First-principles data

| crystal | space group | case | functional | computed bandgap [eV] |
|---|---|---|---|---|
| CsNbB2O6 | Pmn21 | - | HSE06+D3 | 4.91 |
| Sn3NO4F3 | R3 | at 10 GPa | mBJ | 1.29 |